Computed values

At the r2SCAN+rVV10 level, LiPb2US5 (Cmc21, No. 36) shows a net magnetic moment of 0.00 μB/atom.

At the r2SCAN+rVV10 level, Sr5Se14 (P-4, No. 81) shows a net magnetic moment of 0.00 μB/atom.

At the r2SCAN level, SrNbF6 (R-3m, No. 166) shows a net magnetic moment of 0.12 μB/atom.

According to MGGAC, Ca2CrO3Br (P4/nmm, No. 129) (remark: not the ground state) has a net magnetic moment of 0.43 μB/atom.

According to r2SCAN, K2CoPt2S4 (C2/m, No. 12) has a net magnetic moment of 0.00 μB/atom.

At the r2SCAN+rVV10 level, La2In3NpTe6 (C2/m, No. 12) shows a net magnetic moment of 0.00 μB/atom.

According to r2SCAN, YbPo (Fm-3m, No. 225) has a net magnetic moment of 0.00 μB/atom.

According to r2SCAN, Ca6NbO8 (Fm-3m, No. 225) has a net magnetic moment of 0.00 μB/atom.

At the LDA level, WMn2GaB4 (Pmmm, No. 47) shows a net magnetic moment of 0.23 μB/atom.

At the r2SCAN level, Sc12Ni5Sn (Immm) shows a net magnetic moment of 0.04 μB/atom.

According to HSEsol, ordered Cs2SbI0.5BrCl4.5 (P4/mmm, No. 123) has a net magnetic moment of 0.00 μB/atom.

According to r2SCAN, MnPd14Te (Amm2, No. 38) has a net magnetic moment of 0.11 μB/atom.

At the r2SCAN0 level, VAu2 (Cmcm, No. 63) (remark: in its own antiferromagnetic order) shows a net magnetic moment of 0.00 μB/atom.

At the HSE06 level, rock-salt cobalt(II) oxide ((110) biaxial strain, ε = -1.6%) (remark: not the ground state) shows a net magnetic moment of 1.50 μB/atom.

At the r2SCAN level, MgHfCoPt (F-43m) shows a net magnetic moment of 0.00 μB/atom.

According to r2SCAN, Ti2MnPt (Fm-3m, No. 225) has a net magnetic moment of 0.28 μB/atom.